Simulation summary

DFT-r2SCAN gives SrTaO3 [Pnma] a unit-cell volume of 261.0 Å³ and a number of atoms in the cell of 20.
DFT-PBE predicts that MnSbSe2I [C2/m] has a unit-cell volume of 555.0 Å³ and a number of atoms in the cell of 20.
Stillinger-Weber (force field) gives Zn4SeTe3 [R3m] a unit-cell volume (hexagonal axes) of 646.1 Å³ and a number of formula units Z of 3.
BEEF-vdW predicts that La2HfRh4Sn3 [P-4m2] has a unit-cell volume of 224.0 Å³ and a number of atoms in the cell of 10.
DFT-PBE gives rutile TaO2 [P4_2/mnm] a unit-cell volume of 71.98 Å³, a number of atoms in the cell of 6 and a volume per atom of 12.00 Å³.
DFT-r2SCAN gives V3W2Ru [P4/mmm] a unit-cell volume of 84.54 Å³ and a number of formula units Z of 1.
SevenNet-l3i5 (machine-learned potential) predicts that CsRbPdF4 [Pmmm] has a unit-cell volume of 170.1 Å³ and a number of formula units Z of 1.
r2SCAN+rVV10 predicts that Rb2Pb2O3 [I213] has a unit-cell volume (28 atoms) of 649.0 Å³.
DFT-r2SCAN gives Mg2TcN3 [P-1] a unit-cell volume (Z = 2) of 139.4 Å³ and a volume per atom of 11.62 Å³.
r2SCAN+rVV10 gives PtGeTe [P2_13] a unit-cell volume of 246.6 Å³, a number of atoms in the cell of 12 and a volume per atom of 20.55 Å³.
SevenNet-0 (machine-learned potential) predicts that Hf2N [R-3m] has a unit-cell volume (hexagonal axes, Z = 3) of 139.9 Å³ and a volume per atom of 15.54 Å³.
DFT-r2SCAN predicts that antiperovskite Sc3AlC [Pm-3m] has a unit-cell volume of 91.25 Å³ and a number of atoms in the cell of 5.